Calculated properties

crystal, symmetry, case, functional, result
IrCo4Pt, P-3m1, "(10-10) surface, 6.8 Å film", HSE06, DOS within ~0.2 eV of EF 0.333 states/eV per atom; degree of spin polarisation around EF -12.12 %; maximum local spin moment 2.404 μ_B
tetragonal intermetallic TaVSn2, I4mm, under 3 GPa, PBEsol, DOS within ~0.2 eV of EF 0.826 states/eV per atom; average Fermi velocity 3.218 10⁵ m/s
orthorhombic HfSi (hafnium silicide), Cmcm, -, vdW-DF3-opt2, DOS within ~0.2 eV of EF 0.259 states/eV per atom
orthorhombic AsS2Sc3, Immm, -, HSEsol, DOS within ~0.2 eV of EF 0.349 states/eV per atom; Voigt–Reuss–Hill shear modulus 69.39 GPa; VRH-averaged elastic modulus E 171.6 GPa; Poisson's ratio νH in the Hill approximation 0.236; aggregate compressional wave velocity VP 6.899 km/s; polycrystalline transverse sound velocity 4.054 km/s